DFT results

Li2CuSb (F-43m) / DD-r²SCANH with spin-orbit coupling / calculated band-gap energy: 0.8 eV
triclinic Na2HgIn2I6 (P-1, no. 2) / r²SCAN+rVV10 / mean Bader basin volume V_Bader of Na: 11.2 Å^3 / mean Bader basin volume V_Bader of Hg: 37.2 Å^3 / mean Bader basin volume V_Bader of In: 25.0 Å^3 / mean Bader basin volume V_Bader of I: 54.8 Å^3
monoclinic La3IrBiO (P21/m, no. 11) / r²SCAN+rVV10 / absorption cross section per unit volume of a small sphere in water from 400 to 700 nm: 13 μm²/μm³ / absorption cross section per unit volume of a small sphere in water from 700 to 1350 nm: 5.1 μm²/μm³
Li2BON (Pmmn) / r2SCAN / net magnetization: 0.0 Bohr magnetons per atom
monoclinic HoCrBr6 (C2, no. 5) / r²SCAN+U+rVV10 / in-plane hole effective mass: 3.6 m_0 / m*_DOS,h: 2.7 m_0 / hole effective density of states (Nv) at 300 K: 1.1e+20 per cm³ / separation of the two highest valence bands in the VBM spin channel: 0.05 eV / depth of the opposite-spin valence-band top below the VBM: 0.08 eV
Ti6Cr6Ge3SiSb2 (P-6), double counting: fixed, bands: pbesol, kelvin: 600 / PBEsol+DMFT at 600 K with a fixed double counting, paramagnetic / Eg (DMFT, paramagnetic): 0.0 eV / DFT+DMFT mass enhancement factor: 1.70 / DMFT-calculated electronic heat capacity coefficient per f.u.: 92.7 mJ/(mol K²) / largest screened local moment along one axis from paramagnetic DMFT: 0.85 Bohr magnetons / largest DMFT instantaneous on-site magnetic moment (z component): 2.17 Bohr magnetons
1L-MgPSe3/1L-GaTe / r²SCAN+rVV10 / interlayer binding energy: 11.64 meV Å⁻² / d_interlayer: 3.69 angstrom / interface dipole: -0.04 eV
monoclinic Ca3AuZn3 (C2/m, no. 12) / r2SCAN / DOS at the Fermi level (SOC included): 0.63 per eV per atom